{"formula": "zinc phosphate (Zn₃(PO₄)₂)", "sg": "P2₁/c", "xc": "r²SCAN", "electron mass (at 7° from a) [m_e]": 0.40, "electron mass (along b) [m_e]": 0.42, "electron mass (at 7° from the normal to the ab plane) [m_e]": 0.47}
{"formula": "Ni₂Se₃(101̄1) surface", "sg": "R3̄c", "case": "5.0 Å film", "xc": "PET-OMat-S (machine-learned potential)", "surface energy [J/m²]": 0.4}
{"formula": "Cl₈FeMn₃", "sg": "C2/m", "xc": "r2SCAN+U+rVV10", "formation energy [eV per atom]": -1.5}
{"formula": "B₂Nb₂Ni", "sg": "Cmmm", "xc": "r²SCAN", "electrons per atom (filled shells, Nb 4d)": 4.2, "band centre from the Fermi level (filled shells, Nb 4d) [eV]": -3.11, "electrons per atom (filled shells, Ni 3d)": 8.7, "band centre from the Fermi level (filled shells, Ni 3d) [eV]": -2.12, "electrons per atom (filled shells, B 2p)": 2.5, "band centre from the Fermi level (filled shells, B 2p) [eV]": -4.56}
{"formula": "Fe₉ScTa₂", "sg": "R3̄m", "xc": "r2SCAN+SOC", "magnetic anisotropy constant [MJ/m³]": 4.02, "magnetic anisotropy energy [meV per magnetic atom]": 0.45, "magnetic anisotropy field [T]": 7.7, "magnetic hardness parameter": 1.70, "bound on the energy product [kJ/m³]": 347, "spin magnetisation [T]": 1.32}
{"formula": "Co₂Ge₂MoTi", "sg": "P4̄m2", "xc": "r2SCAN+rVV10", "net magnetic moment [μB per atom]": 0.0}
{"formula": "Au₂Ga₂LaY", "sg": "P3̄m1", "xc": "r²SCAN", "states at Fermi level with spin-orbit coupling [per eV per atom]": 0.44}
{"formula": "NdO₆PuRb₂", "sg": "Fm3̄m", "xc": "HSE06", "remark": "4f levels left out", "calculated band gap [eV]": 3.2}
{"formula": "HfMgZr₂", "sg": "R3̄m", "xc": "r²SCAN", "mean interband ε2 from 800 to 2500 nm": 37}
{"formula": "Al₂PtRu", "sg": "P4/mmm", "case": "Pd(Pt) center, 1 in 8", "xc": "MACE-MPA-0 (machine-learned potential)", "substitution energy [eV]": 0.3}
{"formula": "C₂₀H₂₄Cd₂Cl₄N₂O₄", "sg": "P1̄", "xc": "r2SCAN+rVV10", "energy above hull [meV/atom]": 127, "cohesive energy [eV/atom]": 4.66, "density [g/cm³]": 1.99}
{"formula": "Ca₂O₈Zr₃", "sg": "C2/m", "case": "Oᵢ center", "xc": "r2SCAN with HSE06 band edges", "unpaired electrons (charge +2)": 0.00, "unpaired electrons (charge +1)": 1, "unpaired electrons (charge 0)": 0.00, "unpaired electrons (charge -1)": 1, "unpaired electrons (charge -2)": 0.00}